First-principles data

## MnPt4 [I4/m]
r2SCAN results
D(E_F): 1.09 per eV per atom